DFT results

r²SCAN gives Y2NiRu [P4/mmm] a cell volume (4 atoms) of 77.80 Å³ and a volume per atom of 19.45 Å³.

GGA-PBEsol predicts that the hafnium niobium carbide Hf5Nb4C6 [No. 1] has a unit cell volume (15 atoms) of 203.9 Å³.

r²SCAN gives the rubidium sodium calcium fluoride Rb2NaCaF6 [No. 225] a cell volume V of 693.6 Å³, a number of atoms in the cell of 40 and a volume per atom of 17.34 Å³.

PET-OMAD-S (machine-learned potential) gives the lead zirconium tin oxide Pb2ZrSnO6 [No. 38] a volume of the unit cell (Z = 2) of 280.8 Å³.